Computed values

| compound | space group | system | theory | remark | result |
|---|---|---|---|---|---|
| ScO2 | P-1 | +3% uniaxial strain along [001] | DFT (PBEsol) | - | wavenumber of the lowest-lying optical phonon at the Brillouin zone centre (negative if imaginary) 62.99 1/cm |
| FrK2F3 | P-3m1, no. 164 | uniaxially strained by -1.2% along [0001] | DFT (r2SCAN) | - | wavenumber of the lowest-lying optical phonon at the Brillouin zone centre (negative if imaginary) 53.71 1/cm; direction-averaged optical dielectric constant 2.182; orientationally averaged refractive index in the long-wavelength limit 1.477; Δn (ne − no) -0.031 |
| Pt2Cu5Ni | I4/mmm, no. 139 | biaxially strained by -2% in the (100) plane | EAM (force field) | - | wavenumber of the lowest-lying optical phonon at the Brillouin zone centre (negative if imaginary) 65.74 1/cm |
| Ta3Ni2 | I4/mmm, no. 139 | - | BEEF-vdW | - | wavenumber of the lowest-lying optical phonon at the Brillouin zone centre (negative if imaginary) 100.4 1/cm |
| ordered Mo0.5W1.5Ta | P-3m1, no. 164 | - | DFT (PBEsol) | - | wavenumber of the lowest-lying optical phonon at the Brillouin zone centre (negative if imaginary) 143.9 1/cm; basal-plane ρe-ph at 300 K 3.934 μΩ-cm; phonon-limited resistivity along the c axis at 300 K 3.862 μΩ-cm; electron-phonon coupling parameter 0.195; electron MFP at 300 K 22.87 nm |
| Sn2NbS3Se3 | P3m1, no. 156 | pressure: 2 GPa | r2SCAN+D3(BJ) | - | wavenumber of the lowest-lying optical phonon at the Brillouin zone centre (negative if imaginary) 26.98 1/cm |
| ScAsS2 | C2/c, no. 15 | - | SevenNet-0 (machine-learned potential) | doubtful: it relaxed to a cell whose proportions differ from the given one's by over 8% | wavenumber of the lowest-lying optical phonon at the Brillouin zone centre (negative if imaginary) -199.1 1/cm |
| Ba3SnO4 | I4/mmm | - | optB88-vdW | - | wavenumber of the lowest-lying optical phonon at the Brillouin zone centre (negative if imaginary) -314.3 1/cm |
| CdPb2As2 | R-3m, no. 166 | - | r2SCAN+rVV10 | - | wavenumber of the lowest-lying optical phonon at the Brillouin zone centre (negative if imaginary) 43.01 1/cm |
| CdI2-type HfS2 | - | - | r2SCAN+D3(BJ) | - | wavenumber of the lowest-lying optical phonon at the Brillouin zone centre (negative if imaginary) 157.9 1/cm; Tr(κL)/3 at 300 K 13.69 W m⁻¹ K⁻¹; phonon thermal conductivity perpendicular to the c-axis at 300 K 19.12 W m⁻¹ K⁻¹; lattice thermal conductivity κL along c at 300 K 2.842 W m⁻¹ K⁻¹; κl,avg (300 K, no isotope scattering) 13.79 W m⁻¹ K⁻¹ |
| L10 VPt | - | uniaxially strained by -2% along [001] | PBEsol+D3(BJ)-ATM | - | wavenumber of the lowest-lying optical phonon at the Brillouin zone centre (negative if imaginary) 193.4 1/cm |
| CsF2 | I4/mmm, no. 139 | strained +1.8% in shear between [110] and [001] | hybrid DFT (HSE06) | - | wavenumber of the lowest-lying optical phonon at the Brillouin zone centre (negative if imaginary) 105.2 1/cm |